DFT results

DFT-r2SCAN run on AuNb4Ta4 (I4/mmm, no. 139) finished: mean Bader basin volume (Ta) = 17.7 Å³, mean Bader basin volume (Nb) = 17.0 Å³, mean Bader basin volume (Au) = 22.4 Å³
HSE06 + SOC run on Sr3Si2As4 (C2/c, no. 15) finished: undoped conductivity over relaxation time (best conducting, 900 K) = 0.0012 ×10¹⁸ per Ω m s, undoped conductivity over relaxation time (second, 900 K) = 0.0010 ×10¹⁸ per Ω m s, undoped conductivity over relaxation time (third, 900 K) = 0.00053 ×10¹⁸ per Ω m s
DFT-r2SCAN run on Y3Ru3Zn (Cmcm) finished: bulk modulus = 103 GPa
DFT-r2SCAN run on Ni5NbTi6 (Cmmm, no. 65) finished: plasma frequency = 2.91 eV, rms Fermi velocity = 2.29 ×10⁵ m/s, resistivity times mean free path = 14.3 ×10⁻¹⁶ Ω m², lowest plasma frequency = 2.68 eV, highest plasma frequency = 3.07 eV, resistivity times mean free path along best axis = 13.0 ×10⁻¹⁶ Ω m²
PBEsol+DMFT at 600 K with a fixed double counting run on Mn2GeC (P63/mmc, no. 194), double counting: fixed, bands: pbesol, kelvin: 600 finished: magnetic ions' share of the states at the poorer edge of the gap by DMFT, taken as 0 if there is no gap or a wide band sets it = 0.00 %
r2SCAN+rVV10 run on CdMgTe2 (R3m, no. 160) finished: highest mode slope = 8.8 cm-1/GPa, highest mode Gruneisen parameter = 1.40, least Gruneisen parameter of modes from 50 cm-1 = 0.7, bulk modulus = 41 GPa
DFT-r2SCAN run on Zn2CdO3 (Imm2, no. 44) finished: net moment = 0.00 μB/atom
DFT-r2SCAN run on Zr2ScAg2S6 (P-31m, no. 162) finished: quadrupole coupling size (S) = 4.72 MHz, highest NQR line (S) = 2.38 MHz
mTASK run on LaBaTe2(10-10) (R-3m, no. 166), 8.0 Å thick film finished: work function = 2.30 eV
DFT-r2SCAN run on Ga3Mg13 (Amm2, no. 38) finished: plasma frequency = 4.39 eV, rms Fermi velocity = 6.56 ×10⁵ m/s, resistivity times mean free path = 18.1 ×10⁻¹⁶ Ω m², lowest plasma frequency = 4.19 eV, highest plasma frequency = 4.51 eV, resistivity times mean free path along best axis = 17.3 ×10⁻¹⁶ Ω m²
r2SCAN+rVV10 run on Cd3Te2S (P3m1) finished: energy of formation = -0.56 eV/atom
DFT-HSE06 run on NaBO2 (R-3c, no. 167) finished: electronic permittivity = 2.33, refractive index = 1.53, birefringence = 0.110, reflectance below the gap = 0.043, electronic polarisability = 3.15 Å³ per formula unit; vs observed: refractive index 1.461 (at 589 nm, least principal value)
r2SCAN + SOC run on IrPTe (P213, no. 198), electron transport (remark: The undoped crystal's own electrons and holes change the coefficient by 10 μV/K or more up to 10¹⁸ per cm³ at 900 K, and the second set's often at heavier doping and lower temperature too. Those values hang on the gap, and on giving electrons and holes the same relaxation time. r2SCAN usually makes a gap too narrow. HSE06 gives these bands a gap of 1.45 eV) finished: Seebeck coefficient at 300 K (doping 1e+18 per cm³) = -442 μV/K, Seebeck coefficient at 300 K (doping 1e+19 per cm³) = -249 μV/K, Seebeck coefficient at 300 K (doping 1e+20 per cm³) = -91 μV/K, Seebeck coefficient at 300 K (doping 1e+21 per cm³) = -30 μV/K
HISS run on MoGe (P213, no. 198) finished: computed band gap = 0.00 eV
DFT-HSE06 run on chalcopyrite GaCuSe2, interstitial gallium finished: transition level above valence band (+1/0) = 1.41 eV, transition level below conduction band (+1/0) = 0.01 eV
DFT-r2SCAN run on NaPrSe2O8 (P-1, no. 2) (remark: 4f levels left out) finished: gap slope with pressure = 15.8 meV/GPa, computed gap slope with log volume = -0.85 eV, computed least direct gap slope with log volume = -2.27 eV, hydrostatic bulk modulus = 53.9 GPa
DFT-r2SCAN run on Rh2O3 (R-3c, no. 167) finished: electron Frohlich coupling = 0.211, electron polaron binding = 14 meV, electron polaron mass = 2.6 m_e, hole Frohlich coupling = 0.225, hole polaron binding = 15 meV, hole polaron mass = 3.0 m_e
optB86b-vdW run on Ge2Si (I41/amd), neutral Ge vacancy, 30-atom cell finished: computed gap between filled and empty levels = 0.000 eV
EAM (force field) run on AlNi6Mo (P4/mmm, no. 123) finished: bulk modulus = 130 GPa
DFT-PBEsol run on Y2TeSe(11-20) (P63/mmc, no. 194), 10.2 Å thick film finished: work function = 2.96 eV
SCAN+rVV10 run on Ag2Rb2SeTe (P-6m2, no. 187) finished: volume = 31.2 Å³/atom
DFT-HSE06 run on β-TiAl2O5 (Cmcm, no. 63), silicon at the aluminum position (remark: further charges may be stable) finished: transition level above valence band (+1/0) = 3.96 eV, transition level below conduction band (+1/0) = 0.79 eV
DFT-r2SCAN run on W5Mo5Nb2 (P2/m, no. 10), 1/1 superlattice finished: volume = 16.1 Å³/atom
PBE+D3 run on AuAgTe4 (P2/c, no. 13) finished: isotropic shear modulus = 23.9 GPa, isotropic Young's modulus = 59.8 GPa, isotropic Poisson's ratio = 0.252, elastic constant C11 = 67.3 GPa, elastic constant C12 = 33.6 GPa, elastic constant C13 = 22.7 GPa
r2SCAN+rVV10 run on Cu2GaAlTe4 (I-42m) finished: distance to the next valence band = 0.00 eV
r2SCAN with HSE06 band edges run on MoO3 (P63/m, no. 176), niobium at the molybdenum position finished: zero phonon line (electron capture at charge 0) = 2.63 eV, relaxation energy (electron capture at charge 0) = 1.07 eV, mean phonon energy (electron capture at charge 0) = 67 meV, classical barrier to nonradiative capture (electron capture at charge 0) = 0.57 eV, emission peak if radiative (electron capture at charge 0) = 1.56 eV
DFT-r2SCAN run on Sm3K9Si12O32F2 (P-1, no. 2) finished: bulk over shear modulus = 1.75, longitudinal sound speed = 5.59 km/s, transverse sound speed = 3.19 km/s, mean sound speed = 3.54 km/s, Debye temperature = 424 K, minimum lattice thermal conductivity = 1.1 W/(m K)
r2SCAN with hybrid band edges run on AlGaAs2 covered by ZrO2 (remark: a learned potential made the glass; this method failed its lab check) finished: electron barrier = 0.765 eV, hole barrier = 2.947 eV
r2SCAN shifted to the HSE06 gap run on delafossite RhAgO2 (R-3m, no. 166) finished: refractive index at 589 nm (across c) = 3.12, refractive index at 589 nm (along c) = 3.29
r2SCAN + SOC run on Na4Mn3ZrSe8 (R-3m) finished: orbital moments (spins along a, Zr) = -0.004 μB
PBEsol+DMFT at 600 K with a fixed double counting run on PdNi4 (Immm, no. 71), double counting: fixed, bands: pbesol, kelvin: 600 finished: magnetic ions' share of the states at the poorer edge of the gap by DMFT, taken as 0 if there is no gap or a wide band sets it = 0.00 %
r2SCAN+rVV10 run on SrAsS3 (P21/c) finished: energy of formation = -1.11 eV/atom